DFT results

Ge1 O4 Si1 (No. 65); rigid-ion Morse (force field); unit-cell volume: 106.4 Å³; number of formula units Z: 2; volume per atom: 8.868 Å³
SnGeSe2 (P4/mmm); GGA-PBE; cell volume V: 102.5 Å³; number of atoms in the cell: 4
AuCu3-type TmPt3; revPBE+D3; unit cell volume: 65.00 Å³; number of formula units Z: 1; volume per atom: 16.25 Å³
In1 S2 Y1 (No. 67); r²SCAN; volume of the unit cell: 364.1 Å³; number of atoms in the cell: 16
Ag1 Fe2 Sc5 (No. 140); r²SCAN; cell volume V: 641.9 Å³; number of formula units Z: 4; volume per atom: 20.06 Å³
Ti4WN5 (I4/mmm); r²SCAN; unit cell volume: 193.2 Å³; number of formula units Z: 2; volume per atom: 9.662 Å³
Al2 Ga1 In2 Pt1 (No. 115); HSE; unit cell volume (6 atoms): 122.9 Å³; volume per atom: 20.48 Å³
In2 Lu1 Mn1 Ni4 (No. 166); PET-OMat-S (machine-learned potential); cell volume (hexagonal axes): 364.4 Å³; number of atoms in the cell: 24